Q: What does HSE06 give for SnNbP₂O₈ (C2/m)?
A: The maximum absolute site-projected moment within Nb spheres is 0.47 Bohr magnetons.